Calculated properties

HSE gives indium antimonide-I a net moment of 0.00 μB per atom.

r²SCAN+rVV10 shifted to the HSE06 gap gives K2HgAuCl6 [C2/m, no. 12] a refractive index at long wavelengths of 2.03, an electronic permittivity of 4.12, a refractive index at 589 nm of 1.72, a birefringence at long wavelengths of 0.409, a birefringence at 589 nm of 0.763 and an onset of direct absorption at 1 per μm of 1.56 eV.

r²SCAN+rVV10 gives Sc2SbTe [R-3m, no. 166] a mean Bader basin volume (Sc) of 12.3 Å³, a mean Bader basin volume (Sb) of 37.9 Å³ and a mean Bader basin volume (Te) of 38.3 Å³.

r²SCAN predicts that a chemically disordered alloy of LaCuxAl1−xO3 (x = 0.5) [R-3c, no. 167] has a mixing energy of 25.2 meV/atom, an interaction parameter of 0.504 eV per shared site, a net spin moment of 0.00 μB/atom, a density of 6.86 g/cm³ and a volume above Vegard's law of 0.4 %.

r²SCAN gives Cu3Ag [P4/nmm] a mean Bader charge (Cu) of 0.02 e and a mean Bader charge (Ag) of -0.05 e.

HSE06 with spin–orbit coupling predicts that h-tungsten(VI) oxide [P6/mmm, no. 191] has a undoped Seebeck coefficient with scattering by density of states (900 K) of -960 μV/K.

r²SCAN predicts that Ba4RhSbO8 [Cmmm, no. 65] has a rms displacement at 298 K (Ba, a) of 0.082 Å, a rms displacement at 298 K (Ba, b) of 0.073 Å, a rms displacement at 298 K (Ba, c) of 0.083 Å, a rms displacement at 298 K (Rh, a) of 0.054 Å, a rms displacement at 298 K (Rh, b) of 0.060 Å and a rms displacement at 298 K (Rh, c) of 0.054 Å.

r²SCAN0 gives Sr6ZrO8 [Fm-3m, no. 225] a calculated least direct gap of 6.35 eV, a density of 4.80 g/cm³ and an energy above competing phases of 19 meV/atom.